When Zn₄V₂O₉ in P3̄c1 is calculated with r2SCAN shifted to the HSE06 gap, the long-wavelength index of refraction is 2.39, the high-frequency relative permittivity is 5.71, the refractive index at a wavelength of 589 nm is 2.54, the birefringence Δn at long wavelengths is 0.168, the birefringence (λ = 589 nm) is 0.206 and the constringence is 11.